We ran SevenNet-l3i5 (machine-learned potential) on Ta3NbC4 in Pmmm and found that its conventional cell volume is 90.39 Å³, its number of formula units Z is 1 and its volume per atom is 11.30 Å³.